DFT results

r2SCAN run on Zr2RuPdSb2 (I-42d) finished: dominant Raman mode frequency = 193 1/cm, percent of the area under the Raman spectrum due to the strongest band = 18, Raman efficiency dS/dΩ of the most intense line = 2000 ×10⁻⁹ per cm per sr, Raman scattering efficiency dS/dΩ summed over all modes = 11000 ×10⁻⁹ per cm per sr, average high-frequency dielectric constant ε∞ = 16.60
r2SCAN run on BaZnF4 (Cmc2_1) finished: dominant Raman mode frequency = 254 1/cm, percent of the area under the Raman spectrum due to the strongest band = 16, Raman efficiency dS/dΩ of the most intense line = 6.5 ×10⁻⁹ per cm per sr, Raman scattering efficiency dS/dΩ summed over all modes = 41 ×10⁻⁹ per cm per sr, average high-frequency dielectric constant ε∞ = 2.41
r2SCAN run on Cs2Al2As2O7 (Imm2) finished: dominant Raman mode frequency = 503 1/cm, percent of the area under the Raman spectrum due to the strongest band = 30, Raman efficiency dS/dΩ of the most intense line = 39 ×10⁻⁹ per cm per sr, Raman scattering efficiency dS/dΩ summed over all modes = 130 ×10⁻⁹ per cm per sr, average high-frequency dielectric constant ε∞ = 2.79
r2SCAN run on MgZn2WO6 (R3) finished: dominant Raman mode frequency = 828 1/cm, percent of the area under the Raman spectrum due to the strongest band = 30, Raman efficiency dS/dΩ of the most intense line = 470 ×10⁻⁹ per cm per sr, Raman scattering efficiency dS/dΩ summed over all modes = 1600 ×10⁻⁹ per cm per sr, average high-frequency dielectric constant ε∞ = 4.63
r2SCAN run on Zn2InTaN4 (Pmn2_1) finished: dominant Raman mode frequency = 811 1/cm, percent of the area under the Raman spectrum due to the strongest band = 31, Raman efficiency dS/dΩ of the most intense line = 430 ×10⁻⁹ per cm per sr, Raman scattering efficiency dS/dΩ summed over all modes = 1400 ×10⁻⁹ per cm per sr, average high-frequency dielectric constant ε∞ = 6.15
r2SCAN+rVV10 and r2SCAN run on ordered WTe0.5Se1.5 (P3m1) finished: dominant Raman mode frequency = 207 1/cm, percent of the area under the Raman spectrum due to the strongest band = 58, Raman efficiency dS/dΩ of the most intense line = 3700 ×10⁻⁹ per cm per sr, Raman scattering efficiency dS/dΩ summed over all modes = 6300 ×10⁻⁹ per cm per sr, average high-frequency dielectric constant ε∞ = 12.59